Computed values

Cs2KCuF6 (Fm-3m) | r²SCAN | conventional cell volume (Z = 4) 716.4 Å³
SrLa2TiO6 (R-3, rhombohedral) | SevenNet-0 (machine-learned potential) | conventional cell volume (hexagonal axes) 454.2 Å³ | number of formula units Z 3 | volume per atom 15.14 Å³
Y6IrCd5 (Immm, orthorhombic) | r²SCAN | conventional cell volume 595.4 Å³ | number of formula units Z 2 | volume per atom 24.81 Å³
SrZn2 (P6_3/mmc, hexagonal) | r²SCAN | conventional cell volume (12 atoms) 266.6 Å³
Zr3NbSe8 (P-6m2, hexagonal) | rev-vdW-DF2 | conventional cell volume (Z = 1) 286.5 Å³
InAlSe3 (Cm, monoclinic) | PBE+D3(BJ) | conventional cell volume (10 atoms) 239.4 Å³
K2Sr2STe2 (Immm, orthorhombic) | HSE | conventional cell volume 518.5 Å³ | number of atoms in the cell 14 | volume per atom 37.03 Å³
CsLiCdSe2 (I-4m2, tetragonal) | N12 | conventional cell volume 283.8 Å³ | number of formula units Z 2